First-principles data

r2SCAN+U+rVV10 run on CrTiF₈ in P1̄, triclinic (remark: the magnetic order is undecided) finished: site magnetic moment (max.) = 1.60 μB, spontaneous magnetization = 0.00 T, energetic preference for ferromagnetism over the lowest-lying alternative ordering = 0.0 meV per magnetic atom
HSE12s+SOC run on Ba₂AuN(112̄0) surface in R3̄m, rhombohedral, 18.0 Å film finished: theoretical lowest direct band-gap energy E_dir = 1.039 eV
r²SCAN run on Sr₂RhSnO₆ in P2₁/c, monoclinic finished: Néel temperature TN = 21 K, magnetic transition temperature from mean-field theory (MFT) = 30 K, ΘCW = 22 K, width of the magnon spectrum = 22 meV, spin-wave velocity along the fastest direction = 4.2 km/s, lowest magnon propagation speed = 1.4 km/s
r2SCAN+rVV10 run on C₇H₆S₅ in P1̄, triclinic finished: stiffness coefficient c44 = 10.3 GPa, stiffness coefficient c55 = 3.3 GPa, stiffness coefficient c66 = 4.2 GPa, stiffness coefficient c14 = 0.5 GPa, stiffness coefficient c15 = 0.4 GPa, stiffness coefficient c16 = 0.1 GPa
r²SCAN run on NiPdSi in P4/nmm, tetragonal finished: density = 7.79 g cm⁻³, atomization energy per atom = 4.96 eV per atom, density of states at the Fermi level = 0.413 per eV per atom
r²SCAN run on Ca₂Nb₂O₇ in C2/m, monoclinic, at 600 K finished: lattice contribution to the thermal conductivity along a within one grain of size 100 nm = 2.8 W/mK, intragranular κ_lat along the b axis (grain size 100 nm) = 1.9 W/mK, lattice thermal conductivity along the c axis within a single 100 nm grain = 2.1 W/mK
r²SCAN run on HfCoNiCu in Pmmm, orthorhombic finished: CIE L* = 83, a* (CIELAB colour) = 1, CIELAB b* = 3, chroma C* = 3
r²SCAN run on Cr₅RhIr₆ in Immm, orthorhombic finished: mean Bader atomic volume of chromium = 9.4 Å³, mean Bader atomic volume of rhodium = 13.7 Å³, mean Bader atomic volume of iridium = 17.1 Å³
r2SCAN + SOC run on LaTeF in P6₃/mmc, hexagonal, mobile electrons finished: maximum power factor divided by relaxation time at 600 K with a Seebeck coefficient magnitude of at least 100 μV/K = 6.3 ×10¹⁰ W/(m K² s), maximum power factor divided by relaxation time at 900 K with a Seebeck coefficient magnitude of at least 100 μV/K = 14 ×10¹⁰ W/(m K² s)
r²SCAN run on Y₃AsS₂ in Immm, orthorhombic finished: density of states N(E) averaged over approximately EF ± 0.4 eV = 0.362 states/eV per atom
r2SCAN+rVV10 run on C₂₄H₁₈CuN₂O₈ in P1̄, triclinic finished: m*_DOS (electrons) = 12 m_e, CB effective density of states at 300 K = 1.1e+21 per cm³, energy difference from the first conduction band to the next with the same spin = 0.32 eV, E_CBM(opposite spin) − E_CBM = 0.29 eV, hole mass = 17 m_e, hole DOS mass mdh = 6.7 m_e
PET-OMat-S (machine-learned potential) run on Cd2SiS4 in I-42m, +3% uniaxial strain along [100], other dimensions held finished: strain energy per atom = 3.311 meV per atom, stress along the uniaxial loading direction (positive for tension) = 1.371 GPa